Simulation summary

At the PET-MAD-S 1.6 (machine-learned potential) level, C2Nb3 (space group P63/mmc, No. 194) shows a unit-cell volume of 134.8 Å³ and a number of formula units Z of 2.
According to HSE06+D3, AgHgNO3 (space group Imm2, No. 44) has a unit-cell volume of 214.0 Å³ and a number of formula units Z of 2.
According to WC, Ag2Al (space group Cmmm, No. 65) has a unit-cell volume (12 atoms) of 197.0 Å³ and a volume per atom of 16.41 Å³.
At the GGA-PBEsol level, CuMg5 (space group P4/mmm, No. 123) shows a unit-cell volume of 119.9 Å³ and a number of formula units Z of 1.
According to DFT-LDA, AgPtSr6 (space group Amm2, No. 38) has a unit-cell volume (Z = 2) of 565.2 Å³.
At the MACE-MPA-0 (machine-learned potential) level, Cs2KAlCl6 (space group Fm-3m) shows a unit-cell volume of 1264 Å³ and a number of formula units Z of 4.
According to vdW-DF-cx, GaIn3N4 (space group P3m1, No. 156) has a unit-cell volume of 119.8 Å³ and a number of formula units Z of 1.
At the HSE12s level, Ag2GaY3 (space group P4/mmm, No. 123) shows a unit-cell volume of 143.6 Å³ and a number of atoms in the cell of 6.
According to PBEsol+D3(BJ), Bi2Na (space group Fd-3m, No. 227) has a unit-cell volume (24 atoms) of 759.6 Å³.
At the r²SCAN level, BCu2InSe4 (space group I-42m, No. 121) shows a unit-cell volume (16 atoms) of 326.1 Å³.
At the r²SCAN level, Sr2Mn2P2NH (space group Cmcm) shows a unit-cell volume of 589.1 Å³, a number of formula units Z of 4 and a volume per atom of 18.41 Å³.
At the r²SCAN level, SrGeO3 (space group P-1) shows a unit-cell volume of 904.2 Å³ and a number of formula units Z of 12.
According to HSE06+D3, CaCl8Pb3 (space group R-3m, No. 166) has a unit-cell volume (hexagonal axes) of 1047 Å³ and a number of atoms in the cell of 36.
According to r²SCAN, Y2NiF8 (space group C2/m) has a unit-cell volume (Z = 2) of 285.2 Å³ and a volume per atom of 12.96 Å³.
At the r²SCAN level, Cd2O5Zn3 (space group R-3m, No. 166) shows a unit-cell volume (hexagonal axes) of 332.5 Å³ and a number of atoms in the cell of 30.
According to GGA-PBEsol, HfV3 (space group Fm-3m, No. 225) has a unit-cell volume (Z = 4) of 238.1 Å³.
At the GFN1-xTB (tight binding) level, GeSi2Sn (space group R3m, No. 160) shows a unit-cell volume (hexagonal axes) of 295.0 Å³ and a number of formula units Z of 3.
According to r²SCAN, O4RuSr (space group I41/amd, No. 141) has a unit-cell volume of 398.4 Å³, a number of formula units Z of 4 and a volume per atom of 16.60 Å³.
According to r²SCAN, Pt4SeS3 (space group I-42m) has a unit-cell volume of 310.2 Å³ and a number of formula units Z of 2.
At the r²SCAN level, BaCa4La2Ni2Sr (space group I4/mmm, No. 139) shows a unit-cell volume of 735.1 Å³, a number of atoms in the cell of 20 and a volume per atom of 36.75 Å³.
At the r²SCAN level, Si5Te3Th6 (space group R-3m, No. 166) shows a unit-cell volume (hexagonal axes) of 1121 Å³, a number of atoms in the cell of 42 and a volume per atom of 26.69 Å³.
At the GGA-PBE level, N2OSiTi (space group Cc, No. 9) shows a unit-cell volume of 287.6 Å³ and a number of atoms in the cell of 20.
According to HSE, Ag4GeS8SnZn2 (space group P1, No. 1) has a unit-cell volume (16 atoms) of 361.7 Å³.
According to r²SCAN, Zr2Ag (space group C2/m) has a unit-cell volume of 254.6 Å³ and a number of atoms in the cell of 12.